Computed values

Formula  Symmetry  Case  Theory  Remark  Result
SrSn₂As₂ (0001)/AlSb (111)B interface  -  -  r2SCAN+rVV10  -  minimum interfacial distance 2.48 Å; potential step due to the interface dipole -0.282 eV
SnN₂H₄F₂  C2/m  T = 300 K  r2SCAN+rVV10  -  grain-interior phonon thermal conductivity parallel to a at 100 nm grain size 3.4 W/m·K; intragrain lattice thermal conductivity along c for a grain size of 100 nm 2.4 W/m·K
C12H9Cl3INO  P-1  -  r2SCAN+rVV10  -  abs(CQ) for N 3.81 MHz; highest-frequency N NQR line 3.13 MHz; iodine electric field gradient (Vzz) 106 ×10²¹ V/m²; EFG asymmetry (I) 0.05; abs(CQ) for I 1766 MHz; highest-frequency I NQR line 530 MHz
RbLuSe₂ (0001)/GaAs (111)B junction  -  -  r2SCAN+rVV10 with HSE06 band edges  -  VBM of RbLuSe₂ relative to GaAs 0.0512 eV; CBM of RbLuSe₂ relative to GaAs 1.40 eV
Sn₂La₆CO  Fm3̄m  -  DFT-r2SCAN  -  Bader volume averaged over La sites 25.0 Å^3; Bader volume averaged over Sn sites 45.8 Å^3; Bader volume averaged over C sites 16.8 Å^3; Bader volume averaged over O sites 13.2 Å^3
RuCoCaO₆  P312  -  PBEsol+U  -  maximum polar-mode LO frequency ωLO 665 cm^-1
NaPHSe₃  C2/m  -  DFT-r2SCAN  -  NN H–Se separation 1.76 Å; NN P–Se separation 2.13 Å; NN Na–Se separation 2.96 Å
KGdC₂O₆  C2/c  -  DFT-r2SCAN  without LO-TO splitting  highest optical phonon frequency at Γ 1521 cm^-1
In₂Te₂Se  Cc  Se-on-Te antisite, 4a (0.15, 0.28, 0.9), allowed μi giving the lowest defect ΔHf  r2SCAN+rVV10 with HSE06 band edges  -  defect formation enthalpy with the Fermi energy at midgap 0.04 eV
SrAlTaO5  C2/c  -  DFT-r2SCAN  -  second-order elastic constant C11 190 GPa; second-order elastic constant C12 75.5 GPa; second-order elastic constant C13 75.6 GPa; second-order elastic constant C22 295 GPa; second-order elastic constant C23 90.6 GPa; second-order elastic constant C33 250 GPa
HfZrO₄ (hafnium zirconate)  Pc  Ta on the Hf site paired with Y on the Zr site, alloy in an ordered configuration  DFT-HSE06  some electrons of Ta_Hf–Y_Zr(-3) may be the host's own  total magnetisation (charge state -3) 1 μ_B
NH4VO(PO4)·H2O  P21  -  r2SCAN+U+rVV10  without LO-TO splitting  highest optical phonon frequency at Γ 3536 cm^-1